Calculated properties

With r²SCAN, we obtain for In3 Sn1 Ti12 (space group #47) a titanium 3d occupation number per atom of 2.9, a Ti 3d-band center vs. EF (occupied states) of -1.22 eV, an indium 5s occupation number per atom of 1.2, an In 5s-band center vs. EF (occupied states) of -6.28 eV, an indium 5p occupation number per atom of 2.9 and an In 5p-band center vs. EF (occupied states) of -2.26 eV.
With r²SCAN, we obtain for CaAu2GaGe (space group P4/nmm) a germanium 4s occupation number per atom of 1.7, a Ge 4s-band center vs. EF (occupied states) of -8.81 eV, a germanium 4p occupation number per atom of 3.4 and a Ge 4p-band center vs. EF (occupied states) of -3.36 eV.
Calculations on the SrF₂(111)/rhombohedral InSe(0001) interface with r²SCAN+rVV10 yield an ideal work of separation of 0.302 J/m^2, a shortest film–substrate distance of 3.47 Å and an interface dipole of -0.000355 eV.
Calculations on Ge1 Pd1 Pt1 (space group #129) with r²SCAN yield a density of 13.02 g cm⁻³, a mean nearest-neighbor separation of 2.443 Å, an a-axis lattice constant of 3.862 Å, a c lattice constant of 6.399 Å and an average distance between Ge and its 9 nearest neighbours of 2.649 Å.
Calculations on La2Rh2Ga3 (space group C2/m) with r²SCAN yield a partial DOS of La 5d states at EF per eV and La atom of 0.74, a partial DOS of La 4f states at EF per eV and La atom of 0.090, a partial DOS of Rh 4d states at EF per eV and Rh atom of 0.46, a partial DOS of Ga 4s states at EF per eV and Ga atom of 0.048 and a partial DOS of Ga 4p states at EF per eV and Ga atom of 0.40.
With r²SCAN+rVV10, we obtain for CsCmTe₄ (space group #125) an effective mass of electrons of 0.78 m₀.
Calculations on Na1 O6 Rb3 Te2 (space group #164) with HSE06 yield a calculated energy band gap of 4.5 eV.
Calculations on Ga3 N3 O1 Zn1 (space group #1) with r²SCAN with spin–orbit coupling yield an intrinsic Seebeck coefficient at 900 K of -748 μV K⁻¹.
Calculations on As1 Au3 S3 (space group #161) with r²SCAN with spin–orbit coupling yield a Seebeck coefficient S (undoped, DOS scattering, 900 K) of -960 μV K⁻¹.
With LDA, we obtain for CsHO (space group Cmc21) an average electronic part of the relative permittivity of 2.989 and an isotropically averaged refractive index n(λ → ∞) of 1.729.
With HSE06, we obtain for SiCl2 (space group C2/c) a calculated energy band gap of 3.6 eV.
Calculations on Au1 Li1 O2 Te2 Y2 (space group #115) (+0.8% strain applied along the [100] axis) with OFR2 (remark: doubtful: the cell isn't fully relaxed) yield a strain energy Es of 0.372 meV/atom and a uniaxial stress (+ tensile, − compressive) of 0.930 GPa.